{"compound": "La2NiTiS5", "space_group": "Cmc21", "method": "DFT (r2SCAN)", "bulk modulus [GPa]": 80.4}
{"compound": "La3SiO2N3", "space_group": "Fmm2", "method": "DFT (r2SCAN)", "bulk modulus [GPa]": 143}
{"compound": "C10H2N4O8Pb3", "space_group": "C2/c", "method": "r2SCAN+rVV10", "bulk modulus [GPa]": 21.1}
{"compound": "Mg4Sc3Si8O24", "space_group": "P2", "method": "DFT (r2SCAN)", "bulk modulus [GPa]": 111}
{"compound": "NiIr2Pt", "space_group": "P4mm", "method": "DFT (r2SCAN)", "bulk modulus [GPa]": 275}
{"compound": "MgHf2O5", "space_group": "Cmcm", "method": "DFT (r2SCAN)", "bulk modulus [GPa]": 160}
{"compound": "AgGeTaO5", "space_group": "C2/c", "method": "DFT (r2SCAN)", "bulk modulus [GPa]": 87.1}
{"compound": "La5MgIn4", "space_group": "P4/mmm", "method": "DFT (r2SCAN)", "bulk modulus [GPa]": 45.6}
{"compound": "Y3InAl", "space_group": "Cmcm", "method": "DFT (r2SCAN)", "bulk modulus [GPa]": 56.8}
{"compound": "Ba3SrAs2N", "space_group": "Immm", "method": "r2SCAN+rVV10", "bulk modulus [GPa]": 35.8}
{"compound": "C12H12N2O16Yb2", "space_group": "P-1", "method": "r2SCAN+rVV10", "bulk modulus [GPa]": 27.7}
{"compound": "Sc3CuSn3", "space_group": "C2/m", "method": "DFT (r2SCAN)", "bulk modulus [GPa]": 79.8}